First-principles data

| compound | symmetry | theory | remark | B/G ratio | speed of longitudinal sound waves [km s⁻¹] | transverse speed of sound [km s⁻¹] | mean sound velocity vm [km s⁻¹] | ΘD [K] | theoretical minimum κL [W/m-K] |
|---|---|---|---|---|---|---|---|---|---|
| BaB4O7 | Pmn21 | r2SCAN meta-GGA | - | 1.31 | 8.64 | 5.31 | 5.86 | 843 | 2.5 |
| C-type indium metaphosphate | - | r2SCAN meta-GGA | - | 1.37 | 5.45 | 3.31 | 3.66 | 460 | 1.2 |
| PtTl₂Br₂Cl₂ | Pmm2 | r2SCAN+rVV10 | - | 2.08 | 2.23 | 1.21 | 1.35 | 127 | 0.26 |
| ScTi2InN | P4/mmm | r2SCAN meta-GGA | metallic, and in good metals electrons carry most of the heat | 1.78 | 6.46 | 3.66 | 4.07 | 484 | 1.2 |
| MnBa₂Se₃ | Pnma | r2SCAN+rVV10 | - | 1.78 | 3.76 | 2.13 | 2.37 | 227 | 0.46 |
| Pd₄ZrSc₂Ge₄ | Immm | r2SCAN meta-GGA | metallic, and in good metals electrons carry most of the heat | 2.17 | 5.36 | 2.87 | 3.20 | 371 | 0.93 |
| Al₂MnSeS₃ | P1 | r2SCAN meta-GGA | - | 1.86 | 5.01 | 2.80 | 3.12 | 329 | 0.74 |
| Sr₂N (strontium subnitride) | Fd3̄m | r2SCAN+rVV10 | metallic, and in good metals electrons carry most of the heat | 1.93 | 4.01 | 2.22 | 2.47 | 242 | 0.51 |
| Y2Zn5Ge | Cmcm | r2SCAN meta-GGA | metallic, and in good metals electrons carry most of the heat | 1.51 | 5.02 | 2.98 | 3.30 | 373 | 0.88 |
| In₄La₂CaBa | R3̄m | r2SCAN meta-GGA | metallic, and in good metals electrons carry most of the heat | 2.14 | 3.27 | 1.75 | 1.96 | 183 | 0.37 |
| ZnAuAgCu | I4̄m2 | r2SCAN meta-GGA | metallic, and in good metals electrons carry most of the heat | 5.10 | 3.71 | 1.46 | 1.66 | 200 | 0.61 |
| Ca4Mg3H14 | P-62m | r2SCAN meta-GGA | - | 1.43 | 7.34 | 4.42 | 4.88 | 656 | 1.8 |
| Zr6NiSn2H10 | P-62c | r2SCAN meta-GGA | metallic, and in good metals electrons carry most of the heat | 2.28 | 5.48 | 2.88 | 3.22 | 431 | 1.3 |
| SrBiO3 | R-3 | r2SCAN meta-GGA | - | 2.54 | 4.55 | 2.31 | 2.59 | 302 | 0.78 |
| Y2Au4InGa3 | P-4m2 | r2SCAN meta-GGA | metallic, and in good metals electrons carry most of the heat | 3.75 | 3.67 | 1.63 | 1.83 | 200 | 0.52 |
| Al₂Ga₄Zn₅ | C2/m | r2SCAN meta-GGA | metallic, and in good metals electrons carry most of the heat | 2.92 | 4.19 | 2.03 | 2.28 | 267 | 0.71 |